Calculated properties

[HSE06 hybrid DFT] NdDyBiO4Br [P4mm]: unit cell volume (8 atoms) = 144.7 Å³, volume per atom = 18.09 Å³
[r2SCAN+U+rVV10] MgCrTi(PO4)3 [R3c]: unit cell volume (hexagonal axes) = 1275 Å³, number of atoms in the cell = 108, volume per atom = 11.81 Å³
[r2SCAN meta-GGA] NbCrGaC [P-3m1]: unit cell volume = 107.2 Å³, number of formula units Z = 2
[vdW-DF3-opt1] layered antiperovskite Li7O2Br3 [I4/mmm]: unit cell volume (Z = 2) = 328.0 Å³
[r2SCAN meta-GGA] Zr6FeS2 [Pnnm]: unit cell volume (Z = 4) = 689.8 Å³, volume per atom = 19.16 Å³
[DFT (PBE)] PdF2 [Fd-3m]: unit cell volume = 909.1 Å³, number of atoms in the cell = 48
[DFT (PBEsol)] NiSi2P3 [Imm2]: unit cell volume = 204.1 Å³, number of formula units Z = 2
[r2SCAN meta-GGA] D019 MgCd3 [P6_3/mmc]: unit cell volume = 168.2 Å³, number of formula units Z = 2
[r2SCAN meta-GGA] Ba2Zr3Ir7Pt2Al5 [Amm2]: unit cell volume = 1391 Å³, number of formula units Z = 4
[r2SCAN meta-GGA] Pb2ZnSnSe2Te2 [P-1]: unit cell volume (Z = 2) = 461.3 Å³, volume per atom = 28.83 Å³
[PET-OMAD-S (machine-learned potential)] Ba2TiTaO6 [Fm-3m]: unit cell volume (Z = 4) = 523.9 Å³
[r2SCAN meta-GGA] orthorhombic LaScO3 [Pnma]: unit cell volume (Z = 4) = 266.4 Å³, volume per atom = 13.32 Å³
[DFT (PBEsol)] Ir2Co4PtGeSi4 [I4mm]: unit cell volume = 286.1 Å³, number of formula units Z = 2
[rev-vdW-DF2+U] K4ZnSb2 [R-3m]: unit cell volume (hexagonal axes, 21 atoms) = 886.3 Å³, volume per atom = 42.21 Å³
[r2SCAN+rVV10] Nb2NSe2 [R-3m]: unit cell volume (hexagonal axes, Z = 3) = 260.4 Å³
[PET-MAD-S 1.6 (machine-learned potential)] SnGe10C3 [Imm2]: unit cell volume (Z = 2) = 525.7 Å³
[HSE06+D3] CH4 [I-43m] (remark: doubtful: two programs disagree under rVV10): unit cell volume (Z = 2) = 93.91 Å³, volume per atom = 9.391 Å³
[DFT-LDA] CdSnSTe [P4/mmm]: unit cell volume (Z = 1) = 100.1 Å³
[r2SCAN meta-GGA] TaW2Ti4V2 [C2/m]: unit cell volume = 288.0 Å³, number of formula units Z = 2
[rev-vdW-DF2] MoSn3Te8 [P3m1]: unit cell volume = 364.8 Å³, number of formula units Z = 1, volume per atom = 30.40 Å³
[vdW-DF3-opt1] Mg3HgS4 [Cmmm]: unit cell volume (16 atoms) = 295.7 Å³
[DFT (PBEsol)] Pb2TeS [R-3m]: unit cell volume (hexagonal axes) = 350.8 Å³, number of formula units Z = 3
[rigid-ion Morse (force field)] ZrO2 [Pca2_1]: unit cell volume (Z = 4) = 136.9 Å³, volume per atom = 11.41 Å³
[r2SCAN+rVV10] TlAgPbAs2S5 [P-1]: unit cell volume (20 atoms) = 476.6 Å³
[r2SCAN meta-GGA] Sc8Te4Se3S [R-3m]: unit cell volume (hexagonal axes) = 1079 Å³, number of atoms in the cell = 48, volume per atom = 22.48 Å³
[rVV10] Ti2CTe2 [I4/mmm]: unit cell volume (Z = 2) = 230.2 Å³, volume per atom = 23.02 Å³
[MACE-MPA-0 (machine-learned potential)] CoPdP [P4/nmm]: unit cell volume = 75.98 Å³, number of atoms in the cell = 6, volume per atom = 12.66 Å³
[HSE06+D3] Pb2Bi2Te3Se2 [P-3m1]: unit cell volume = 273.0 Å³, number of atoms in the cell = 9, volume per atom = 30.33 Å³
[DFT (PBEsol)] CdSb2 [P-3m1]: unit cell volume (Z = 1) = 81.36 Å³
[BEEF-vdW] Rb2NaLiBr4 [P4mm]: unit cell volume (8 atoms) = 285.3 Å³, volume per atom = 35.66 Å³
[r2SCAN meta-GGA] Bi4Sc2In6Ga4O21 [Cm]: unit cell volume = 1037 Å³, number of atoms in the cell = 74, volume per atom = 14.02 Å³
[DFT (PBEsol)] YPdAs [P6_3mc]: unit cell volume (Z = 2) = 115.7 Å³